Simulation summary

Q: What does r2SCAN+rVV10 give for LuCu (Pm-3m, No. 221)?
A: The width of the hyperbolic energy window is 0.00 eV, the CIELAB chroma is 20, the L* colour parameter is 75, the CIE a* is 14, the b* is 15 and the smallest principal plasma frequency ħω_p is 5.75 eV.

Task: estimate the r2SCAN result for Ti5VC3 (C2/m, No. 12).
Answer: width of the hyperbolic energy window 0.00 eV, CIELAB chroma 8, L* colour parameter 75, CIE a* 0.00, b* 8 and smallest principal plasma frequency ħω_p 1.80 eV

Task: estimate the r2SCAN result for ZrMoN (P4/nmm, No. 129).
Answer: width of the hyperbolic energy window 0.00 eV, CIELAB chroma 7, L* colour parameter 71, CIE a* 2, b* -7 and smallest principal plasma frequency ħω_p 4.71 eV

Task: estimate the r2SCAN result for Sr3Ni4In4 (I-43m, No. 217).
Answer: width of the hyperbolic energy window 0.00 eV, CIELAB chroma 7, L* colour parameter 77.6, CIE a* -2, b* 7 and smallest principal plasma frequency ħω_p 2.65 eV

Task: estimate the r2SCAN result for La3In7 (Cmmm).
Answer: width of the hyperbolic energy window 0.00 eV, CIELAB chroma 4, L* colour parameter 87, CIE a* -1, b* 4 and smallest principal plasma frequency ħω_p 2.83 eV

Task: estimate the r2SCAN result for TaNi4Al3 (R-3m).
Answer: width of the hyperbolic energy window 0.00 eV, CIELAB chroma 1, L* colour parameter 74, CIE a* 1, b* 0.0 and smallest principal plasma frequency ħω_p 3.70 eV

Task: estimate the r2SCAN result for Ti4SiN3 (P6_3/mmc, No. 194).
Answer: width of the hyperbolic energy window 0.00 eV, CIELAB chroma 14, L* colour parameter 86, CIE a* -6, b* 12 and smallest principal plasma frequency ħω_p 4.26 eV

Task: estimate the r2SCAN+rVV10 result for Sb8Te3 (R-3m, No. 166).
Answer: width of the hyperbolic energy window 0.00 eV, CIELAB chroma 3, L* colour parameter 89, CIE a* 0.00, b* -3 and fraction of incident solar radiation absorbed by a flat surface 31 %

Task: estimate the r2SCAN+rVV10 result for AgMg3Se4 (I-42m, No. 121).
Answer: width of the hyperbolic energy window 0.22 eV, CIELAB chroma 12, L* colour parameter 36, CIE a* 0.00, b* -12 and smallest principal plasma frequency ħω_p 0.98 eV